Simulation summary

Compound & Space group & System & Theory & Remark & Result \\
\hline
Pt$_8$Mo & I4/mmm, #139 & - & r2SCAN & - & DOS at the Fermi level (SOC included) 0.98 per eV per atom \\
barium cuprate & P6$_3$/mmc, #194 & - & r2SCAN & - & energy above the convex hull 179 meV atom⁻¹; cohesive energy 4.59 eV/atom; mass density 4.41 g cm⁻³ \\
VZnLa$_2$O$_6$ & P2$_1$/c, #14 & - & r²SCAN+U & - & average Bader volume per La atom 17.4 Å^3; average Bader volume per Zn atom 8.3 Å^3; average Bader volume per V atom 6.7 Å^3; average Bader volume per O atom 12.0 Å^3 \\
Sn$_2$Sr$_4$PO$_7$ & Cm, #8 & pair in the middle configuration & MS0 & doubtful: it includes the strain energy of another functional's geometry & energy change ΔE on forming the pair from isolated defects -3.788 eV \\
Ni$_3$CaSi$_2$ & P6/mmm, #191 & (10$\bar{1}$0) plane strained biaxially by +2%, remaining dimensions unchanged & PBEsol & - & DOS near E$_F$ (about ±0.2 eV) 0.644 states/eV per atom; E$_{strain}$ 11.63 meV atom⁻¹; average in-plane stress (tensile positive) 6.637 GPa \\
CoS$_6$F$_2$ & P$\bar{1}$, #2 & - & HSE06 & - & calculated bandgap energy 2.38 eV \\
LuZn2SbO6 & R3 & - & HSE12s & - & CBM effective mass 0.32 mₑ \\
Ru$_2$Si & I4/mmm, #139 & - & r2SCAN & - & maximum ρλ over the transport axes 8.51 ×10⁻¹⁶ Ω m² \\